According to r²SCAN, B2CeRu3 (P6/mmm) has an energy above the ground-state hull of 0.0 meV/atom, a cohesive energy of 6.41 eV/atom, an electronic DOS g(EF) of 0.65 per eV per atom, a bare Sommerfeld coefficient of 9.12 mJ/(mol K²) and a mass per unit volume of 9.79 g/cm³.